Computed values

PBE+D3(BJ) gives a sheet of InBiPBr a lattice parameter along the a axis of 4.006 angstrom, an average nearest-neighbor distance of 2.824 angstrom and an out-of-plane distance between the outermost atoms of 5.004 angstrom.

Experimentally, TiAl (tetragonal P4/mmm) has a = 2.831, c = 4.067 Å (phase in multiphase Ta-doped Ti-Al alloy, XRD Rietveld refinement). Experimentally, unstrained TiAl (L1_0, P4/mmm) has a density of 3.89 g/cm³. PBEsol gives L10 TiAl (under biaxial strain of +1.5% in the (001) plane) a lattice parameter along the a axis of 2.836 angstrom, a cell parameter along the c axis of 3.976 angstrom, a ρ_calc of 3.886 g/cm³, an average nearest-neighbor distance of 2.824 angstrom, a minimum first-shell distance around Al of 2.824 angstrom and a largest Al–ligand distance in the first coordination shell of 2.836 angstrom.